DFT results

compound; space group; functional; result
SrMn₂As₂; No. 164; DFT-r2SCAN; cell volume (5 atoms) 116.2 Å³
InLi₇O₄; No. 47; SevenNet-l3i5 (machine-learned potential); unit-cell volume (Z = 1) 137.9 Å³
half-Heusler HfNiSn; -; DFT-r2SCAN; "unit cell volume (Z = 4) 224.4 Å³; volume per atom 18.70 Å³"
MgZnSeS; No. 156; r2SCAN+rVV10; "cell volume 90.20 Å³; number of formula units Z 1"